DFT results

* trigonal AuCoSn2 [#164]: rMS-RPBEl density of states within about 0.2 eV of the Fermi level 0.526 states/eV per atom, mean Fermi velocity 6.601 10⁵ m/s
* monoclinic Cl6MgNaPd [#15]: r2SCAN meta-GGA volume 23.6 Å³/atom
* tetragonal O5Sr2Y2 [#123]: r2SCAN meta-GGA volume 16.9 Å³/atom
* tetragonal CaCoSi3 [#107]: r2SCAN meta-GGA mean Bader charge (Ca) 1.35 e, mean Bader charge (Co) -1.03 e, mean Bader charge (Si) -0.11 e
* Mo4BSi [P4/mcc], (101) surface, 9.2 Å film: mTASK work function 3.53 eV
* monoclinic Hf2Te5 [#11]: r2SCAN+rVV10 volume 30.4 Å³/atom
* MgCd7Te8 [F-43m], Cd 3d core level, reference: cadmium, in space group 194: r2SCAN meta-GGA binding energy from the valence band top 404.58 eV, binding energy shift -0.62 eV, initial state part of the shift -1.45 eV, screening part of the shift 0.83 eV
* orthorhombic BaO3 [#41], at 300 K: r2SCAN meta-GGA frequency below which heat is carried (50%) 45 cm-1, frequency below which heat is carried (90%) 93 cm-1
* monoclinic HfOZr2 [#5], at 12 GPa: r2SCAN meta-GGA density of states within about 0.2 eV of the Fermi level 0.528 states/eV per atom
* orthorhombic Ag2Cu3Rh4 [#44]: vdW-DF (remark: doubtful: it includes the strain energy of another functional's geometry) energy of formation 0.26 eV/atom
* orthorhombic Rh2SnZr [#59]: r2SCAN meta-GGA mean interband ε2 from 800 to 2500 nm 21
* film of 6H SiC(0001)B on Ba2CaWO6(101) (I4/m): r2SCAN+rVV10 work of separation 3.00 J/m², shortest distance across 1.62 Å, interface dipole 4.22 eV